First-principles data

Formula  Space group  Theory  Result
CdGa2S3Se  P1  PBEsol  lowest Γ-point phonon frequency excluding acoustic modes (imaginary reported as negative) 72.36 cm-1; relative permittivity ε$_r$ (electronic contribution, averaged over directions) 6.522; long-wavelength refractive index n$_∞$ averaged over polarisation directions 2.554
ordered Hf$_{0.5}$Ti$_{1.5}$GeC$_3$  P3m1, No. 156  PBEsol  lowest Γ-point phonon frequency excluding acoustic modes (imaginary reported as negative) 38.69 cm-1
InSn7  I-42m  GFN1-xTB (tight binding)  lowest Γ-point phonon frequency excluding acoustic modes (imaginary reported as negative) -62.89 cm-1
Hf$_2$Ti$_2$BiSb  I4mm, No. 107  PBEsol  lowest Γ-point phonon frequency excluding acoustic modes (imaginary reported as negative) 58.58 cm-1